First-principles data

Formula; Space group; System; Theory; Remark; Result
ScSCl; Pmmn, no. 59; -; TPSS; -; hole conductivity effective mass (directional harmonic mean) 0.641 m₀
Cu2TiS3; C2/m, no. 12; -; PBEsol; -; volume per atom 16.4 Å^3/atom
K2Pr4O2Cl9; P2_1/m, no. 11; -; HSE06; 4f levels left out; calculated electronic band gap 1.03 eV
FeCo2Pt5Ni2; P2/m, no. 10; -; PBEsol+SOC; -; net magnetization 0.95 μB/atom
Bi4NbO8Br; Pbcn, no. 60; O vacancy defect, site 8d at 0.09 0.43 0.81, in the growth that favours it most; r2SCAN with HSE06 band edges; "further charges may be stable; By its imaginary polar vibration the perfect crystal would distort at 0 K, and these numbers are for the undistorted form"; "formation energy at the VBM for charge state +2 -3.92 eV; formation energy at the VBM for charge state +1 -1.14 eV; formation energy at the VBM for charge state 0 1.65 eV"
P21/m HfS3(001) on Fm-3m LiF(100); -; -; r2SCAN+rVV10; -; "work of separation W_sep 0.251 J/m^2; d_min (film–substrate) 3.17 Å; interface dipole Δ -0.0378 eV"
Sr3Al2As4; C2/c, no. 15; interstitial As; HSE06; -; "donor level (0/+1) above Ev 0.34 eV; donor level (0/+1) below Ec 1.43 eV"
Fm-3m TiC(100) on Fd-3m Ge(100); -; -; r2SCAN+rVV10; -; "d_min (film–substrate) 1.99 Å; interface dipole Δ 0.243 eV"
ScNi2Zn; Fm-3m; -; r2SCAN; -; "CIELAB lightness L* 75; color coordinate a* 4; colour coordinate b* -1; C* value in CIELAB color space 4"
FrEuBr3; Cmcm, no. 63; -; r2SCAN+rVV10; -; "Eu spin moment magnitude (with SOC) 6.86 Bohr magnetons; total spin magnetization with SOC 6.98 μB per formula unit"
L12 VRh3; -; -; r2SCAN; -; "Vzz(V) 0.00 ×10²¹ V/m²; Vzz(Rh) -2.55 ×10²¹ V/m²; electric field gradient asymmetry η at the rhodium nucleus 0.00"
YCu2O4; C2/c, no. 15; -; r2SCAN+DMFT at 600 K; -; smaller of the magnetic-ion shares of the valence and conduction band edge states in DMFT, taken as 0 when no gap exists or a wide band sets it 6 %
BaYbAsBr; R3m; -; r2SCAN+rVV10; -; "Re εr at 633 nm wavelength 7.2; imaginary permittivity ε″ at 633 nm 2.4"
GaAl4P5; Imm2, no. 44; H in an interstitial position; HSE06; -; "transition level (-1/+1) above Ev 1.30 eV; transition level (-1/+1) below Ec 0.97 eV"
Sc2ZrNi2; P4/mbm, no. 127; -; r2SCAN; -; "mean Bader basin volume V_Bader of Sc 12.2 Å3; mean Bader basin volume V_Bader of Zr 20.8 Å3; mean Bader basin volume V_Bader of Ni 22.4 Å3"
CuAuF4; C2/m, no. 12; -; rVV10; -; "max. Γ phonon freq. (computed cell) 483.6 cm^-1; N(E) within ~0.4 eV of EF 0.517 states/eV per atom"
TiMoFe4; F-43m, no. 216; -; r2SCAN; -; "plasma frequency 3.37 eV; r.m.s. Fermi speed 2.36 ×10⁵ m/s; interconnect figure of merit ρλ 11.6 ×10⁻¹⁶ Ω m²; transport spin polarization -9 %"
Np(BH4)3; Fm-3c; -; r2SCAN; -; net magnetization 0.25 μB/atom
Na2MnGaS4; I-4, no. 82; -; r2SCAN shifted to the HSE06 gap; -; "refractive index extrapolated to infinite wavelength 2.37; high-frequency relative permittivity 5.64; refractive index at 589 nm 2.55; zero-frequency electronic birefringence Δn(0) 0.273; birefringence at 589 nm 0.420; direct optical absorption onset E_onset at 1 μm⁻¹ 1.88 eV"
RuNi4Al5; P4/m, no. 83; -; PBEsol; -; "C33 258.2 GPa; C44 126.8 GPa; isotropic Poisson ratio (VRH) 0.295; longitudinal wave speed cL in a polycrystal 6.751 km s⁻¹; shear sound speed (polycrystalline) 3.638 km s⁻¹; elastic Debye temperature θD 527.2 K"
Ba2PtCu; R3m; -2.25% biaxial strain in the (0001) plane; PBEsol; -; volume per atom 34.1 Å^3/atom
Ba2CoSi2O7; P-421m; -; WC; -; maximum site-projected spin moment 2.405 Bohr magnetons
Pb2EuS3; P-3m1, no. 164; -; r2SCAN+rVV10; -; "opaque-surface solar absorptance α_sol 70 %; visible transmittance T_vis at a film thickness of 10 nm 68 %; width of the hyperbolic region 0.00 eV; average interband ε₂ between 800 and 2500 nm 4.1"
IrPd2Zn3Ga3; P-62m, no. 189; -; r2SCAN; metallic, and in good metals electrons carry most of the heat; "K/μ 3.38; vl 4.33 km s⁻¹; shear sound velocity 1.99 km s⁻¹; Debye-averaged speed of sound 2.25 km s⁻¹; Debye temperature 272 K; minimum phonon thermal conductivity 0.77 W/(m K)"